Ba2MgUO6 in Fm-3m was studied in DFT (r2SCAN), where its crystallographic density Dx equals 7.12 g/cm³, its energy above the lowest-energy combination of other phases equals -18 meV atom⁻¹ and its atomization energy per atom equals 6.14 eV atom⁻¹.

hexagonal As1 Li1 S2 Tm2 in P63/mmc was studied in DFT (r2SCAN), where its crystallographic density Dx equals 6.32 g/cm³ and its energy above the lowest-energy combination of other phases equals 49 meV atom⁻¹.